First-principles data

Q: What does r2SCAN meta-GGA give for Al₂KSbO₆ (C2/m)?
A: The net moment per formula unit is 0.00 μB.